Simulation summary

- Ba2 Ca3 Pt4 in No. 14: r²SCAN states at the Fermi level per eV per atom of its element (Ba 5d) 0.42, states at the Fermi level per eV per atom of its element (Ca 3d) 0.24, states at the Fermi level per eV per atom of its element (Pt 5d) 0.091
- Co5NiPt2 in Pbam: r²SCAN states at the Fermi level per eV per atom of its element (Co 3d) 0.95, states at the Fermi level per eV per atom of its element (Ni 3d) 0.72, states at the Fermi level per eV per atom of its element (Pt 5d) 0.28
- As1 Co1 Ge1 Pt1 in No. 156: r²SCAN states at the Fermi level per eV per atom of its element (Co 3d) 0.82, states at the Fermi level per eV per atom of its element (Pt 5d) 0.25, states at the Fermi level per eV per atom of its element (Ge 4s) 0.043, states at the Fermi level per eV per atom of its element (Ge 4p) 0.25, states at the Fermi level per eV per atom of its element (As 4s) 0.049, states at the Fermi level per eV per atom of its element (As 4p) 0.35
- Ga2 Ni1 Zr2 in No. 12: r²SCAN states at the Fermi level per eV per atom of its element (Zr 4d) 1.16, states at the Fermi level per eV per atom of its element (Ni 3d) 0.69, states at the Fermi level per eV per atom of its element (Ga 4s) 0.017, states at the Fermi level per eV per atom of its element (Ga 4p) 0.27
- SrAg2In3 in C2/m: r²SCAN states at the Fermi level per eV per atom of its element (Sr 4d) 0.38, states at the Fermi level per eV per atom of its element (Ag 4d) 0.049, states at the Fermi level per eV per atom of its element (In 5s) 0.060, states at the Fermi level per eV per atom of its element (In 5p) 0.38
- Ga3 Ge2 Ru1 Sc1 Y2 in No. 38: r²SCAN states at the Fermi level per eV per atom of its element (Y 4d) 0.38, states at the Fermi level per eV per atom of its element (Sc 3d) 0.46, states at the Fermi level per eV per atom of its element (Ru 4d) 0.25, states at the Fermi level per eV per atom of its element (Ga 4s) 0.023, states at the Fermi level per eV per atom of its element (Ga 4p) 0.14, states at the Fermi level per eV per atom of its element (Ge 4s) 0.005
- Mn3 Ru1 Sc2 in No. 194: r²SCAN states at the Fermi level per eV per atom of its element (Sc 3d) 0.59, states at the Fermi level per eV per atom of its element (Mn 3d) 0.50, states at the Fermi level per eV per atom of its element (Ru 4d) 0.33
- Ir1 Mo3 Zr2 in No. 194: r²SCAN states at the Fermi level per eV per atom of its element (Zr 4d) 0.72, states at the Fermi level per eV per atom of its element (Mo 4d) 0.82, states at the Fermi level per eV per atom of its element (Ir 5d) 0.68
- Ga1 Mg14 Zn1 in No. 187: r²SCAN states at the Fermi level per eV per atom of its element (Zn 3d) 0.005, states at the Fermi level per eV per atom of its element (Ga 4s) 0.072, states at the Fermi level per eV per atom of its element (Ga 4p) 0.51
- Ge1 La2 Rh4 Sb3 in No. 115: r²SCAN states at the Fermi level per eV per atom of its element (Sb 5p) 0.32
- Mn1 Ru1 V1 in No. 107: r²SCAN states at the Fermi level per eV per atom of its element (V 3d) 0.93, states at the Fermi level per eV per atom of its element (Mn 3d) 0.51, states at the Fermi level per eV per atom of its element (Ru 4d) 0.92
- Al7 La8 Mg1 O24 in No. 221: r²SCAN states at the Fermi level per eV per atom of its element (La 5d) 0.038, states at the Fermi level per eV per atom of its element (La 4f) 0.035, states at the Fermi level per eV per atom of its element (Al 3p) 0.003, states at the Fermi level per eV per atom of its element (O 2p) 0.54
- S1 Se2 Si1 Y4 in No. 10: r²SCAN states at the Fermi level per eV per atom of its element (Y 4d) 0.54, states at the Fermi level per eV per atom of its element (Si 3p) 0.11, states at the Fermi level per eV per atom of its element (Se 4p) 0.074, states at the Fermi level per eV per atom of its element (S 3p) 0.050
- CaPtBi2 in P4/nmm: r²SCAN+rVV10 states at the Fermi level per eV per atom of its element (Ca 3d) 0.26, states at the Fermi level per eV per atom of its element (Pt 5d) 0.32, states at the Fermi level per eV per atom of its element (Bi 6s) 0.022, states at the Fermi level per eV per atom of its element (Bi 6p) 0.45
- Ba2 Ga4 Pd1 Pt3 in No. 115: r²SCAN states at the Fermi level per eV per atom of its element (Ba 5d) 0.48, states at the Fermi level per eV per atom of its element (Pd 4d) 0.25, states at the Fermi level per eV per atom of its element (Pt 5d) 0.31, states at the Fermi level per eV per atom of its element (Ga 4s) 0.079, states at the Fermi level per eV per atom of its element (Ga 4p) 0.56
- La2 P4 Pt1 Rh3 in No. 115: r²SCAN states at the Fermi level per eV per atom of its element (La 5d) 0.40, states at the Fermi level per eV per atom of its element (La 4f) 0.089, states at the Fermi level per eV per atom of its element (Rh 4d) 0.50, states at the Fermi level per eV per atom of its element (Pt 5d) 0.52, states at the Fermi level per eV per atom of its element (P 3p) 0.27
- Ag2 Mo3 O1 Se6 in No. 189: r²SCAN states at the Fermi level per eV per atom of its element (Ag 4d) 0.004, states at the Fermi level per eV per atom of its element (Mo 4d) 0.15, states at the Fermi level per eV per atom of its element (O 2p) 0.079, states at the Fermi level per eV per atom of its element (Se 4p) 0.052
- Ir1 Sc1 Si2 in No. 62: r²SCAN states at the Fermi level per eV per atom of its element (Sc 3d) 0.24, states at the Fermi level per eV per atom of its element (Ir 5d) 0.12, states at the Fermi level per eV per atom of its element (Si 3p) 0.068
- Bi4 Pt1 Rh3 in No. 10: r²SCAN states at the Fermi level per eV per atom of its element (Rh 4d) 0.71, states at the Fermi level per eV per atom of its element (Pt 5d) 0.35, states at the Fermi level per eV per atom of its element (Bi 6s) 0.093, states at the Fermi level per eV per atom of its element (Bi 6p) 0.43
- Co1 Fe5 Ta6 in No. 71: r²SCAN states at the Fermi level per eV per atom of its element (Ta 5d) 0.63, states at the Fermi level per eV per atom of its element (Fe 3d) 0.47, states at the Fermi level per eV per atom of its element (Co 3d) 0.22
- ZrRhIrSn in F-43m: r²SCAN states at the Fermi level per eV per atom of its element (Zr 4d) 0.18, states at the Fermi level per eV per atom of its element (Rh 4d) 0.44, states at the Fermi level per eV per atom of its element (Ir 5d) 0.37, states at the Fermi level per eV per atom of its element (Sn 5s) 0.029, states at the Fermi level per eV per atom of its element (Sn 5p) 0.16
- Ca1 Ge6 Ru4 in No. 121: r²SCAN states at the Fermi level per eV per atom of its element (Ca 3d) 0.18, states at the Fermi level per eV per atom of its element (Ru 4d) 0.44, states at the Fermi level per eV per atom of its element (Ge 4s) 0.016, states at the Fermi level per eV per atom of its element (Ge 4p) 0.17
- Co1 Cu4 Pt5 in No. 123: r²SCAN states at the Fermi level per eV per atom of its element (Co 3d) 1.25, states at the Fermi level per eV per atom of its element (Pt 5d) 0.56, states at the Fermi level per eV per atom of its element (Cu 3d) 0.32
- Au1 Ga4 Pt3 Sr2 in No. 115: r²SCAN states at the Fermi level per eV per atom of its element (Sr 4d) 0.45, states at the Fermi level per eV per atom of its element (Pt 5d) 0.28, states at the Fermi level per eV per atom of its element (Au 5d) 0.11, states at the Fermi level per eV per atom of its element (Ga 4s) 0.073, states at the Fermi level per eV per atom of its element (Ga 4p) 0.51